First-principles data

With r2SCAN shifted to the HSE06 gap, we obtain for Cs2PdPt3O6 [R-3m, rhombohedral] a computed offset of the absorption onset above the band gap of 0.33 eV, a lowest photon energy with direct absorption coefficient α_dir ≥ 10 μm⁻¹ of 1.62 eV, an α_dir(589 nm) of 10 per μm and a photovoltaic efficiency limit of a 0.5 μm film from direct optical transitions of 22.5 %.
Calculations on K3GeTe3 [C2/c, monoclinic] with r2SCAN+rVV10 shifted to the HSE06 gap yield a computed offset of the absorption onset above the band gap of 0.09 eV, a lowest photon energy with direct absorption coefficient α_dir ≥ 10 μm⁻¹ of 2.33 eV, an α_dir(589 nm) of 2.2 per μm and a photovoltaic efficiency limit of a 0.5 μm film from direct optical transitions of 20.7 %.
With r2SCAN+rVV10 shifted to the HSE06 gap, we obtain for CsEuTaS4 [P21/m, monoclinic] a computed offset of the absorption onset above the band gap of 0.04 eV, a lowest photon energy with direct absorption coefficient α_dir ≥ 10 μm⁻¹ of 2.54 eV, an α_dir(589 nm) of 0.00 per μm and a photovoltaic efficiency limit of a 0.5 μm film from direct optical transitions of 18.5 %.
Calculations on CsRbGeTeS2 [C2/m, monoclinic] with r2SCAN+rVV10 shifted to the HSE06 gap yield a computed offset of the absorption onset above the band gap of 0.32 eV, a lowest photon energy with direct absorption coefficient α_dir ≥ 10 μm⁻¹ of 3.63 eV, an α_dir(589 nm) of 0.00 per μm and a photovoltaic efficiency limit of a 0.5 μm film from direct optical transitions of 5.5 %.
With r2SCAN shifted to the HSE06 gap, we obtain for YAg2InO4 [P-3m1, trigonal] a computed offset of the absorption onset above the band gap of 1.47 eV, a lowest photon energy with direct absorption coefficient α_dir ≥ 10 μm⁻¹ of 4.74 eV, an α_dir(589 nm) of 0.00 per μm and a photovoltaic efficiency limit of a 0.5 μm film from direct optical transitions of 1.1 %.
With r2SCAN shifted to the HSE06 gap, we obtain for Ac2UAs2N2 [C2/m, monoclinic] a computed offset of the absorption onset above the band gap of 0.38 eV, a lowest photon energy with direct absorption coefficient α_dir ≥ 10 μm⁻¹ of 1.76 eV, an α_dir(589 nm) of 22 per μm and a photovoltaic efficiency limit of a 0.5 μm film from direct optical transitions of 21.1 %.
Calculations on CdPd2(PO4)2 [Fddd, orthorhombic] with r2SCAN shifted to the HSE06 gap yield a computed offset of the absorption onset above the band gap of 0.43 eV, a lowest photon energy with direct absorption coefficient α_dir ≥ 10 μm⁻¹ of 4.01 eV, an α_dir(589 nm) of 0.00 per μm and a photovoltaic efficiency limit of a 0.5 μm film from direct optical transitions of 3.8 %.
With r2SCAN shifted to the HSE06 gap, we obtain for BaSi2-type BaGe2 a computed offset of the absorption onset above the band gap of 0.17 eV, a lowest photon energy with direct absorption coefficient α_dir ≥ 10 μm⁻¹ of 1.50 eV, an α_dir(589 nm) of 26 per μm and a photovoltaic efficiency limit of a 0.5 μm film from direct optical transitions of 27.0 %.
With r2SCAN+rVV10 shifted to the HSE06 gap, we obtain for HgOsBr6 [C2/c, monoclinic] a computed offset of the absorption onset above the band gap of 0.13 eV, a lowest photon energy with direct absorption coefficient α_dir ≥ 10 μm⁻¹ of 2.02 eV, an α_dir(589 nm) of 26 per μm and a photovoltaic efficiency limit of a 0.5 μm film from direct optical transitions of 23.1 %.
With r2SCAN+rVV10 shifted to the HSE06 gap, we obtain for C44H32 [P-1, triclinic] a computed offset of the absorption onset above the band gap of 0.02 eV, an α_dir(589 nm) of 13 per μm and a photovoltaic efficiency limit of a 0.5 μm film from direct optical transitions of 30.8 %.
With r2SCAN+rVV10 shifted to the HSE06 gap, we obtain for Rb3Mg2USe6 [C2/m, monoclinic] a computed offset of the absorption onset above the band gap of 0.26 eV, a lowest photon energy with direct absorption coefficient α_dir ≥ 10 μm⁻¹ of 2.80 eV, an α_dir(589 nm) of 0.00 per μm and a photovoltaic efficiency limit of a 0.5 μm film from direct optical transitions of 11.4 %.
Calculations on ZrTi2Ni4Sb4 [I-42m, tetragonal] with r2SCAN shifted to the HSE06 gap yield a computed offset of the absorption onset above the band gap of 0.48 eV, a lowest photon energy with direct absorption coefficient α_dir ≥ 10 μm⁻¹ of 1.67 eV, an α_dir(589 nm) of 57 per μm and a photovoltaic efficiency limit of a 0.5 μm film from direct optical transitions of 19.1 %.
Calculations on NaLiHgSe2 [C2/m, monoclinic] with r2SCAN+rVV10 shifted to the HSE06 gap yield a computed offset of the absorption onset above the band gap of 0.05 eV, a lowest photon energy with direct absorption coefficient α_dir ≥ 10 μm⁻¹ of 2.22 eV, an α_dir(589 nm) of 6.1 per μm and a photovoltaic efficiency limit of a 0.5 μm film from direct optical transitions of 29.8 %.
Calculations on Mg2Cr3O8 [P-1, triclinic] with r2SCAN+U shifted to the HSE06 gap yield a computed offset of the absorption onset above the band gap of 0.03 eV, a lowest photon energy with direct absorption coefficient α_dir ≥ 10 μm⁻¹ of 2.30 eV and a photovoltaic efficiency limit of a 0.5 μm film from direct optical transitions of 21.5 %.
Calculations on LaAgI4 [C2/m, monoclinic] with r2SCAN+rVV10 shifted to the HSE06 gap yield a computed offset of the absorption onset above the band gap of 0.72 eV, a lowest photon energy with direct absorption coefficient α_dir ≥ 10 μm⁻¹ of 3.66 eV, an α_dir(589 nm) of 0.00 per μm and a photovoltaic efficiency limit of a 0.5 μm film from direct optical transitions of 2.6 %.
Calculations on C10H9BrN2O3 [P-1, triclinic] with r2SCAN+rVV10 shifted to the HSE06 gap yield a computed offset of the absorption onset above the band gap of 0.00 eV, a lowest photon energy with direct absorption coefficient α_dir ≥ 10 μm⁻¹ of 2.90 eV, an α_dir(589 nm) of 0.00 per μm and a photovoltaic efficiency limit of a 0.5 μm film from direct optical transitions of 5.8 %.
Calculations on Na2MgSi [P63/mmc] with r2SCAN shifted to the HSE06 gap yield a computed offset of the absorption onset above the band gap of 0.36 eV, a lowest photon energy with direct absorption coefficient α_dir ≥ 10 μm⁻¹ of 1.47 eV, an α_dir(589 nm) of 45 per μm and a photovoltaic efficiency limit of a 0.5 μm film from direct optical transitions of 7.4 %.
With r2SCAN+rVV10 shifted to the HSE06 gap, we obtain for BaLaAsO [Pmc21, orthorhombic] a computed offset of the absorption onset above the band gap of 0.09 eV, a lowest photon energy with direct absorption coefficient α_dir ≥ 10 μm⁻¹ of 2.20 eV, an α_dir(589 nm) of 6.0 per μm and a photovoltaic efficiency limit of a 0.5 μm film from direct optical transitions of 28.9 %.
With r2SCAN shifted to the HSE06 gap, we obtain for Ag5InF8 [I-4] a computed offset of the absorption onset above the band gap of 0.73 eV, a lowest photon energy with direct absorption coefficient α_dir ≥ 10 μm⁻¹ of 4.76 eV, an α_dir(589 nm) of 0.096 per μm and a photovoltaic efficiency limit of a 0.5 μm film from direct optical transitions of 9.9 %.
Calculations on Cs2CeHo2Se6 [C2/m, monoclinic] with r2SCAN+rVV10 shifted to the HSE06 gap (remark: 4f levels left out) yield a computed offset of the absorption onset above the band gap of 0.28 eV, a lowest photon energy with direct absorption coefficient α_dir ≥ 10 μm⁻¹ of 2.56 eV, an α_dir(589 nm) of 0.024 per μm and a photovoltaic efficiency limit of a 0.5 μm film from direct optical transitions of 15.0 %.
Calculations on NaTlTcCl6 [P-31c, trigonal] with r2SCAN+rVV10 shifted to the HSE06 gap yield a computed offset of the absorption onset above the band gap of 0.08 eV, a lowest photon energy with direct absorption coefficient α_dir ≥ 10 μm⁻¹ of 2.77 eV, an α_dir(589 nm) of 0.00 per μm and a photovoltaic efficiency limit of a 0.5 μm film from direct optical transitions of 10.3 %.
With r2SCAN+rVV10 shifted to the HSE06 gap, we obtain for NaSrP [P-62m] a computed offset of the absorption onset above the band gap of 0.04 eV, a lowest photon energy with direct absorption coefficient α_dir ≥ 10 μm⁻¹ of 2.75 eV, an α_dir(589 nm) of 1.3 per μm and a photovoltaic efficiency limit of a 0.5 μm film from direct optical transitions of 20.1 %.
With r2SCAN shifted to the HSE06 gap with spin–orbit coupling, we obtain for KNaPb2Br6 [R3, rhombohedral] a computed offset of the absorption onset above the band gap of 0.04 eV, a lowest photon energy with direct absorption coefficient α_dir ≥ 10 μm⁻¹ of 3.19 eV, an α_dir(589 nm) of 0.00 per μm and a photovoltaic efficiency limit of a 0.5 μm film from direct optical transitions of 12.0 %.
With r2SCAN+rVV10 shifted to the HSE06 gap, we obtain for AlCrSe3 [Cmc21, orthorhombic] a computed offset of the absorption onset above the band gap of 0.45 eV, a lowest photon energy with direct absorption coefficient α_dir ≥ 10 μm⁻¹ of 2.08 eV, an α_dir(589 nm) of 11 per μm and a photovoltaic efficiency limit of a 0.5 μm film from direct optical transitions of 19.9 %.
Calculations on KGaTe3 [P1, triclinic] with r2SCAN+rVV10 shifted to the HSE06 gap yield a computed offset of the absorption onset above the band gap of 0.15 eV, a lowest photon energy with direct absorption coefficient α_dir ≥ 10 μm⁻¹ of 2.57 eV, an α_dir(589 nm) of 0.00 per μm and a photovoltaic efficiency limit of a 0.5 μm film from direct optical transitions of 17.5 %.
With r2SCAN+rVV10 shifted to the HSE06 gap, we obtain for KAgS2 [C2/c, monoclinic] a computed offset of the absorption onset above the band gap of 0.26 eV, a lowest photon energy with direct absorption coefficient α_dir ≥ 10 μm⁻¹ of 3.01 eV, an α_dir(589 nm) of 0.00 per μm and a photovoltaic efficiency limit of a 0.5 μm film from direct optical transitions of 11.0 %.
Calculations on CuUBr6 [C2, monoclinic] with r2SCAN+rVV10 shifted to the HSE06 gap yield a computed offset of the absorption onset above the band gap of 0.06 eV, a lowest photon energy with direct absorption coefficient α_dir ≥ 10 μm⁻¹ of 1.95 eV, an α_dir(589 nm) of 18 per μm and a photovoltaic efficiency limit of a 0.5 μm film from direct optical transitions of 24.1 %.
With r2SCAN+rVV10 shifted to the HSE06 gap, we obtain for AgScSnSe3 [Pnma, orthorhombic] a computed offset of the absorption onset above the band gap of 0.41 eV, a lowest photon energy with direct absorption coefficient α_dir ≥ 10 μm⁻¹ of 2.01 eV, an α_dir(589 nm) of 20 per μm and a photovoltaic efficiency limit of a 0.5 μm film from direct optical transitions of 20.8 %.
With r2SCAN+U shifted to the HSE06 gap, we obtain for TlV4O8 [Cm] a computed offset of the absorption onset above the band gap of 0.04 eV, a lowest photon energy with direct absorption coefficient α_dir ≥ 10 μm⁻¹ of 1.54 eV, an α_dir(589 nm) of 25 per μm and a photovoltaic efficiency limit of a 0.5 μm film from direct optical transitions of 31.6 %.
With r2SCAN+U+rVV10 shifted to the HSE06 gap, we obtain for TlMgVBr6 [C2] a computed offset of the absorption onset above the band gap of 0.15 eV, a lowest photon energy with direct absorption coefficient α_dir ≥ 10 μm⁻¹ of 3.57 eV, an α_dir(589 nm) of 0.00 per μm and a photovoltaic efficiency limit of a 0.5 μm film from direct optical transitions of 16.4 %.
Calculations on SnSiO3 [R-3, rhombohedral] with r2SCAN+rVV10 shifted to the HSE06 gap yield a computed offset of the absorption onset above the band gap of 1.56 eV, a lowest photon energy with direct absorption coefficient α_dir ≥ 10 μm⁻¹ of 3.99 eV, an α_dir(589 nm) of 0.00 per μm and a photovoltaic efficiency limit of a 0.5 μm film from direct optical transitions of 0.0 %.
Calculations on MgGa2Te4 [P-42m] with r2SCAN+rVV10 shifted to the HSE06 gap yield a computed offset of the absorption onset above the band gap of 0.15 eV, a lowest photon energy with direct absorption coefficient α_dir ≥ 10 μm⁻¹ of 2.44 eV, an α_dir(589 nm) of 4.7 per μm and a photovoltaic efficiency limit of a 0.5 μm film from direct optical transitions of 27.6 %.